DFT results

We ran DFT (r2SCAN) on Sn4AgNiSr2 (space group Amm2) and found that its G is 28.0 GPa, its modulus of elasticity is 71.9 GPa, its negative ratio of transverse to axial strain is 0.29, its crystallographic density Dx is 6.50 g/cc, its bulk modulus −V(∂P/∂V) is 54.7 GPa and its universal elastic anisotropy index is 0.24.
We ran DFT (r2SCAN) on CrScLa2S6 (space group P2_1/c) and found that its G is 40.9 GPa, its modulus of elasticity is 105 GPa, its negative ratio of transverse to axial strain is 0.29, its crystallographic density Dx is 4.35 g/cc, its bulk modulus −V(∂P/∂V) is 82.3 GPa and its universal elastic anisotropy index is 0.39.
When AlBe4CuO6 (space group R-3m) is calculated with r2SCAN+U, the G is 125 GPa and the modulus of elasticity is 314 GPa.
We ran DFT (r2SCAN) on VKS2 (space group R-3m) and found that its G is 35 GPa and its modulus of elasticity is 87 GPa.
When gadolinium scandate (space group P6_3/mmc) is calculated with DFT (r2SCAN), the G is 72.0 GPa, the modulus of elasticity is 188 GPa, the negative ratio of transverse to axial strain is 0.31, the crystallographic density Dx is 5.98 g/cc, the bulk modulus −V(∂P/∂V) is 161 GPa and the universal elastic anisotropy index is 0.13. When GdScO3 (perovskite, Pnma) is measured, the density is 6.638 g/cm³ (from unit-cell volume).
We ran r2SCAN+rVV10 on NiY2Sb4 (space group P-4m2) and found that its G is 39.2 GPa, its modulus of elasticity is 101 GPa, its negative ratio of transverse to axial strain is 0.28, its crystallographic density Dx is 6.97 g/cc, its bulk modulus −V(∂P/∂V) is 76.8 GPa and its universal elastic anisotropy index is 0.44.
When Ga3Sr3N5 (space group C2/c) is calculated with DFT (r2SCAN), the G is 44 GPa and the modulus of elasticity is 114 GPa.
When trigonal zirconium molybdate (space group P-31c) is calculated with r2SCAN+rVV10, the G is 18 GPa and the modulus of elasticity is 46 GPa.